DFT results

orthorhombic In3AsP2 (Imm2), carriers: holes / HSE06 / HSE06 hole effective mass along the lightest direction 0.30 mₑ / largest principal hole effective mass (HSE06) 0.77 mₑ / assured hole DOS mass m_dh calculated with the HSE06 hybrid functional 0.52 mₑ / p-type Fermi surface complexity factor calculated with the HSE06 hybrid functional 1.2 / assured hole complexity factor calculated with the HSE06 hybrid functional 1.2 / smallest HSE06-calculated vertical energy distance from the hole band to the next band near the VB edge 0.04 eV